a-Ge$_{0.44}$Se$_{0.28}$Te$_{0.28}$; r²SCAN with HSE06's shift (remark: a learned potential made the glass); index of refraction at 1550 nm: 4.043
IrNbPdTa in Pmmm; r²SCAN; magnitude of e²qQ/h at the Ta site: 369 MHz; principal EFG component V$_{zz}$ at the Nb site: -1.97 ×10²¹ V/m²
CaSeO4 in I41/a, holes; r²SCAN with spin–orbit coupling (remark: The holes are so heavy that they may hop rather than move in bands, which the calculation assumes); (S²σ/τ)_max at T = 300 K: 19 ×10¹⁰ W/(m K² s); (S²σ/τ)_max at T = 600 K: 21 ×10¹⁰ W/(m K² s); (S²σ/τ)_max at T = 900 K: 22 ×10¹⁰ W/(m K² s)
BaCuSn in P6$_{3}$/mmc; vdW-DF-C09; min. optical phonon freq. at Γ (imag. as negative): 42.11 cm^-1
BaAuGa in P213, (110) surface; r²SCAN; work function φ: 2.33 eV
MgP$_{2}$ in P4$_{3}$2$_{1}$2, 300 K; r²SCAN; lattice thermal conductivity along the a axis within a single 100 nm grain: 5.7 W/m·K; lattice thermal conductivity κ$_{L}$ of an individual 100 nm crystallite along the b axis: 5.7 W/m·K; lattice thermal conductivity κ$_{L}$ of an individual 100 nm crystallite along the c axis: 3.3 W/m·K
B1 MgO(100) with a rhombohedral Bi(01$\bar{1}$2) overlayer; r²SCAN+rVV10 (remark: this method failed a lab check: work of separation); separation work: 0.41 J/m2
Ga$_{3}$O$_{14}$SbSi$_{2}$Sr$_{3}$ in P321, $\mathrm{Mg_{Ga}}$ center; r²SCAN with HSE06 band edges (remark: further charges may be stable); ZPL position for electron capture by a center of charge 0: 3.78 eV; reorganization energy for electron capture by the q = 0 defect: 1.32 eV; average phonon energy for electron capture in charge state 0: 57 meV; lower bound on the electron–phonon coupling strength (Huang–Rhys S) for electron capture at defect charge 0: 23.2; classical ΔE$_{b}$ for nonradiative electron capture at charge 0: 1.15 eV; peak emission energy E$_{em}$ for electron capture at charge 0 (if radiative): 2.46 eV